Compound & Functional & Remark & Formation energy E_f [eV atom⁻¹] \\
\hline
amorphous silicon magnesium lanthanum oxide (Mg/(Si+Mg+La) = 0.11, La/(Si+Mg+La) = 0.06) & r²SCAN & a learned potential made the glass & -2.965 \\
amorphous Si59Y41 oxynitride with 23% N & r²SCAN & a learned potential made the glass & -2.825 \\
Al22.1Sr11.9Si7O59 glass & r²SCAN & a learned potential made the glass & -3.173 \\
Si15.7Al12.3Sr11.5Ti3O38N19.6 glass & r²SCAN & a learned potential made the glass & -2.452 \\
silicon-arsenic-selenium glass (8 at.% Si, 36 at.% As and 56 at.% Se) & r2SCAN+D3 & a learned potential made the glass & -0.114 \\
Mg15.3Si13.7Al5.6La5.6O59.7 glass & r²SCAN & a learned potential made the glass & -3.093 \\
amorphous Si63Mg37 oxynitride with 21% N & r²SCAN & a learned potential made the glass & -2.478 \\